a-Ge₀.₃₄Se₀.₆₆ / r2SCAN with HSE06's shift (remark: a learned potential made the glass) / RI at 1550 nm 2.530
tetragonal Fe₇Pd (space group I4/mmm) / r2SCAN / second-order elastic constant C13 150.6 GPa / second-order elastic constant C33 251.3 GPa / second-order elastic constant C44 96.52 GPa / largest atomic spin magnetic moment 2.992 μB / mL (most magnetic element) 0.044 μB / ν_VRH 0.324
LaMg(100) (Pm3̄m) grown on HfSe₃(001) (P2₁/m) / r2SCAN+rVV10 (remark: this method failed a lab check: work of separation) / ideal work of separation (W_sep) 2.24 J/m²
monoclinic Y₂RhCu₂ (space group C2/m) / r2SCAN / elastic tensor component C11 119 GPa / elastic tensor component C12 64.9 GPa / elastic tensor component C13 74.5 GPa / elastic tensor component C22 120 GPa / elastic tensor component C23 80.9 GPa / elastic tensor component C33 107 GPa
BaSr2As2 (space group P-3m1) / r2SCAN+SOC / spin splitting ΔEVB 0.00 meV / valence-band spin-splitting coefficient α 0.00 eV Å / conduction band spin-splitting energy 0.00 meV / conduction band spin splitting parameter αc 0.00 eV Å
γ-CuBr / QSGW / calculated energy band gap 3.34 eV [experimental value: band gap = 2.91 eV (γ, 298 K, direct)]
monoclinic ZrTi₂SnSe₈ (space group C2/m) / HSE06+D3(BJ) / electronic density of states near the Fermi level (within about 0.4 eV) 0.115 states/eV per atom
tetragonal HfNi₅As (space group P4/mmm) / r2SCAN / absorption cross section per particle volume (C_abs/V) for a small sphere immersed in water, 400 to 700 nm 12 μm²/μm³ / absorption cross section per particle volume (C_abs/V) for a small sphere immersed in water, 700 to 1350 nm 3.2 μm²/μm³
orthorhombic MoNi₁₄Pt (space group Amm2) / r2SCAN / first-neighbor distance r(Ni–Ni) 2.45 angstrom / nearest-neighbour Ni–Pt distance 2.49 angstrom / nearest-neighbour Mo–Ni distance 2.51 angstrom
monoclinic Cu₂SnS₃ (space group Cc) / HSE06 / calculated energy band gap 0.58 eV
tetragonal RbTl₂NbSe₄ (space group I4̄2m), at 1 GPa / HSE06 / lowest zone-center optical phonon frequency (negative if imaginary) 26.89 cm⁻¹
orthorhombic BaPtH₄ (space group Immm) / r2SCAN / m*h,b 0.62 m_e / mh* along a 0.98 m_e / m*h,∥c 0.99 m_e
rhombohedral KScTe₂ (space group R3̄m), (101̄4) facet / r2SCAN / VBM depth below vacuum 4.60 eV
cubic Pd₃Sb₂S₂ (space group I2₁3) / r2SCAN / principal component of the electric field gradient at the antimony site 14.0 ×10²¹ V/m² / asymmetry parameter of the electric field gradient at Sb 0.00 / magnitude of CQ(Sb) 183 MHz / highest Sb NQR frequency 55.0 MHz / principal component of the electric field gradient at the sulfur site -0.13 ×10²¹ V/m² / asymmetry parameter of the electric field gradient at S 0.00
monoclinic NaSc(SO₄)₂ (space group C2/m) / HSE06 / calculated energy band gap 6.18 eV
hexagonal RbMg(CO₃)F (space group P6̄2m) / r2SCAN (remark: signs depend on the cell's orientation) / linear electrooptic coefficient r11 (ionic term) 0.55 pm/V
tetragonal Na₂InAlSe₄ (space group I4̄) / r2SCAN / lowest zone-center optical phonon frequency (negative if imaginary) 56.66 cm⁻¹
V4InGeN2 (space group P-6m2) / r2SCAN / mean net atomic charge of V from Bader analysis 1.23 e / mean net atomic charge of In from Bader analysis -0.57 e / mean net atomic charge of Ge from Bader analysis -0.82 e / mean net atomic charge of N from Bader analysis -1.77 e
hexagonal K₂S₂ (space group P6̄2m) / r2SCAN and r2SCAN+rVV10 / largest electro-optic tensor element rij 0.02 pm/V / max. electro-optic FOM (n³r) 0.08 pm/V / maximum n³r/ε with ε along the applied field 0.02 pm/V
tetragonal Pb₂CuO₂Cl₂ (space group I4/mmm) / r2SCAN+U+rVV10 / principal component of the electric field gradient at the oxygen site 6.76 ×10²¹ V/m² / asymmetry parameter of the electric field gradient at O 0.09 / magnitude of CQ(O) 4.19 MHz / highest O NQR frequency 1.25 MHz / principal component of the electric field gradient at the chlorine site -0.76 ×10²¹ V/m² / asymmetry parameter of the electric field gradient at Cl 0.00
triclinic Li₂InAlSSe₃ (space group P1) / PET-OMAD-S (machine-learned potential) / formation energy from the elements -0.99 eV per atom
YMg4Ni (space group Pmma) / r2SCAN / absorptive part of the interband relative permittivity at 3 eV 8.9 / absorptive part of the interband relative permittivity at 5 eV 3.6
rhombohedral CsTaBr₆ (space group R3̄) / the Bethe-Salpeter equation (on r2SCAN's bands) / lowest singlet exciton binding energy from the Bethe–Salpeter equation 1.334 eV / energy separation from S1 to the first bright excitonic state 363 meV / energy of the first non-dark singlet exciton relative to the lowest singlet 356 meV / total oscillator strength per unit volume of the lowest-energy bright exciton 0.14 per nm³ / oscillator strength f of the lowest-energy bright exciton, maximized over light polarization 0.4 per nm³ / singlet–triplet exchange splitting of the lowest exciton 213.3 meV
2H-WS2 (space group P63/mmc), Mo on W's site next to a vacancy of S / r2SCAN / relative energy of the most stable configuration found at 3.96 Å separation (q = 0, closest pair set to zero) 0.02 eV / relative energy of the most stable configuration found at 4.6 Å separation (q = 0, closest pair set to zero) 0.01 eV / relative energy of the most stable configuration found at 5.06 Å separation (q = 0, closest pair set to zero) -0.02 eV
orthorhombic VRe₂O₉ (space group Cmc2₁) / r2SCAN+U+rVV10 / nearest-neighbour V–O distance 1.57 angstrom / nearest-neighbour Re–O distance 1.70 angstrom
triclinic C₁₀H₁₆Li₄N₂O₁₀ (space group P1̄) / r2SCAN+rVV10 / elastic tensor component C45 -2.1 GPa / elastic tensor component C46 6.6 GPa / elastic tensor component C56 -1.6 GPa
BaMgBiH (space group P3m1) / LAK / orientationally averaged effective hole mass (harmonic average) 0.270 m_e
monoclinic Lu₆Ge₄O₁₇ (space group P2/c), point defect Cl_{O}, site 4g at 0.49 0.42 0.61, in the growth that favours it most / r2SCAN with HSE06 band edges / defect formation energy at the valence band maximum (q = 0) 3.17 eV / defect formation energy at the valence band maximum (q = -1) 6.54 eV
triclinic Cu₂SeO₆ (space group P1̄) / r2SCAN+U / density ρ 4.32 g/cm³ / E_hull (compound itself excluded from the hull) 8 meV atom⁻¹
rocksalt PbTe / HSE06 / calculated energy band gap 1.15 eV [experimental value: band gap = 0.31 eV (cubic, 298 K)]
hexagonal Sc₃Mg₂Ni₃ (space group P6₃/mcm) / r2SCAN (remark: metallic, and in good metals electrons carry most of the heat) / ratio of bulk modulus to shear modulus 2.92 / compressional wave velocity 5.31 km s⁻¹ / sound velocity vT (shear mode) 2.57 km s⁻¹ / Debye sound velocity vD 2.89 km s⁻¹ / T_Debye 334 K / minimum lattice thermal conductivity κ_min 0.87 W m⁻¹ K⁻¹
tetragonal SnGe₂Si (space group I4̄2d) / derived from AMSET without the carriers' screening of phonons (r2SCAN's bands fitted to HSE06's, with spin-orbit coupling), and from the phonons' Boltzmann equation (r2SCAN) / ZT_max (p-type, T = 300 K, calculated κph) 0.04